optB88-vdW gives awaruite (FeNi₃) a total magnetic moment of 4.75 μB/formula unit.

r²SCAN gives ullmannite-type PdSbSe a net magnetic moment of 0.00 μB per formula unit.

HSEsol predicts that tetragonal HfZn₈Si₇Sb₁₆ (space group I4̄) has a total spin moment per formula unit of 0.00 μB.

r²SCAN predicts that orthorhombic Ta₅Ga₂Sn (space group Fmmm) has a net magnetic moment of 0.00 μB per formula unit.